Within DFT (r2SCAN), monoclinic Sc4Se3S2 (31-2) (No. 12) (outermost layer Sc4Se3S2, subsurface Sc4Se3S2) is found to have an E_vac − EF of 3.42 eV.